DFT results

r2SCAN+rVV10 gives the (110) surface of HgCd2SeS2 (Cmc21) (ending in HgCdSeS over Cd2S2) an isotropic part of the surface stress tensor (positive for tension) of 0.3 N/m.
r2SCAN gives monoclinic Ag4OF2(100) (C2/m) (outermost layer a half-occupied layer of F, subsurface 2 Ag) an isotropic part of the surface stress tensor (positive for tension) of -0.6 N/m.
r2SCAN predicts that tetragonal Zr2WSi2(100) (P4/mbm) (outermost layer a half-occupied layer of W, subsurface Si) has an isotropic part of the surface stress tensor (positive for tension) of 1.2 N/m.
r2SCAN gives orthorhombic TaRh2(100) (Pnma) (outermost layer Rh, subsurface Rh and Ta) an isotropic part of the surface stress tensor (positive for tension) of 3.3 N/m.
r2SCAN predicts that the (0001) surface of Sc4IrZnGa2 (R-3m) (ending in half a plane of Zn over Sc) has an isotropic part of the surface stress tensor (positive for tension) of 1.2 N/m.
r2SCAN+rVV10 predicts that tetragonal CsPb2Cl5(102) (outermost layer Pb, subsurface 2 Cl) has an isotropic part of the surface stress tensor (positive for tension) of 0.0 N/m.
r2SCAN+U gives rhombohedral MnSnF6(0001) (R-3) (outermost layer a half-occupied layer of Mn, subsurface 3 F) an isotropic part of the surface stress tensor (positive for tension) of 0.1 N/m.
r2SCAN gives the (110) face of orthorhombic manganese tetraboride (MnB4) (Immm) (outermost layer 2 B, subsurface Mn) an isotropic part of the surface stress tensor (positive for tension) of 1.0 N/m.
r2SCAN predicts that monoclinic GdTa3O9(201) (C2/m) (outermost layer Gd, subsurface 2 O) has an isotropic part of the surface stress tensor (positive for tension) of 2.1 N/m.
r2SCAN gives orthorhombic HfFeP(001) (Pnma) (outermost layer Fe, subsurface P) an isotropic part of the surface stress tensor (positive for tension) of 1.0 N/m.
r2SCAN predicts that orthorhombic Mn3Sn2(101) (Pnma) (outermost layer Sn, subsurface 2 Mn) has an isotropic part of the surface stress tensor (positive for tension) of 0.1 N/m.
r2SCAN predicts that rhombohedral Al6C3N2(0001) (R-3m) (outermost layer Al, subsurface C) has an isotropic part of the surface stress tensor (positive for tension) of 2.6 N/m.
r2SCAN predicts that triclinic AgPtF6(10-1) (P-1) (outermost layer a half-occupied layer of F, subsurface F) has an isotropic part of the surface stress tensor (positive for tension) of 0.7 N/m.
r2SCAN+rVV10 gives the (10-12) surface of BaPdTe (P63/mmc) (ending in PdTe over 2 Ba) an isotropic part of the surface stress tensor (positive for tension) of 0.1 N/m.
r2SCAN predicts that hexagonal Sc5Bi3S(11-22) (P63/mcm) (outermost layer Bi, subsurface 2 Sc) has an isotropic part of the surface stress tensor (positive for tension) of 1.1 N/m.
r2SCAN gives the (011) surface of Sc3Se2S (Immm) (ending in half a plane of Sc over Se) an isotropic part of the surface stress tensor (positive for tension) of 1.4 N/m.
r2SCAN gives the (10-10) surface of LaCuSi (P63/mmc) (ending in half a plane of La over CuSi) an isotropic part of the surface stress tensor (positive for tension) of 0.0 N/m.
r2SCAN predicts that tetragonal La2YSi2(100) (P4/mbm) (outermost layer La, subsurface Si) has an isotropic part of the surface stress tensor (positive for tension) of 0.8 N/m.
r2SCAN gives orthorhombic RhPdP(101) (Pnma) (outermost layer Pd, subsurface P) an isotropic part of the surface stress tensor (positive for tension) of 0.8 N/m.
r2SCAN predicts that the (0001) surface of GeVO2 (R-3m) (ending in half a plane of Ge over O) has an isotropic part of the surface stress tensor (positive for tension) of -0.7 N/m.
r2SCAN predicts that the (101) surface of Zr3Pd4Bi2Sb2 (I-42m) (ending in half a plane of Bi over Pd) has an isotropic part of the surface stress tensor (positive for tension) of 1.2 N/m.
r2SCAN predicts that the (100) surface of TaRhGe (Pnma) (ending in Ta over Rh) has an isotropic part of the surface stress tensor (positive for tension) of -5.0 N/m.
r2SCAN gives bcc elemental thallium(100) (outermost layer a half-occupied layer of Tl, subsurface Tl) an isotropic part of the surface stress tensor (positive for tension) of 0.5 N/m.
r2SCAN gives α-molybdenum diboride(0001) (P6/mmm) (outermost layer a half-occupied layer of Mo, subsurface 2 B) an isotropic part of the surface stress tensor (positive for tension) of -4.1 N/m.
r2SCAN predicts that tetragonal Yb2MgSi2(110) (P4/mbm) (outermost layer a half-occupied layer of Mg, subsurface Yb) has an isotropic part of the surface stress tensor (positive for tension) of 0.6 N/m.
r2SCAN predicts that the (111) surface of Y3In5 (Cmcm) (ending in Y over Y and 2 In) has an isotropic part of the surface stress tensor (positive for tension) of 1.3 N/m.
r2SCAN gives tetragonal Sc2PdAg(102) (P4/mmm) (outermost layer Sc2PdAg, subsurface Sc2PdAg) an isotropic part of the surface stress tensor (positive for tension) of 1.3 N/m.
r2SCAN+rVV10 gives monoclinic AgCuSnTe3(101) (P21/m) (outermost layer Sn, subsurface Te) an isotropic part of the surface stress tensor (positive for tension) of 0.3 N/m.
r2SCAN+rVV10 predicts that orthorhombic RbLiBr2(130) (Cmcm) (outermost layer Li, subsurface Rb) has an isotropic part of the surface stress tensor (positive for tension) of 0.0 N/m.
r2SCAN predicts that the (100) surface of CrO2 (Pnma) (ending in O over Cr) has an isotropic part of the surface stress tensor (positive for tension) of 2.4 N/m.
r2SCAN gives cubic Cu7Al(110) (Fm-3m) (outermost layer a half-occupied layer of Cu, subsurface Cu3Al) an isotropic part of the surface stress tensor (positive for tension) of 1.7 N/m.
r2SCAN predicts that triclinic Ti4GeSi7(001) (P-1) (outermost layer 2 Ti, subsurface 2 Si and GeSi) has an isotropic part of the surface stress tensor (positive for tension) of 1.3 N/m.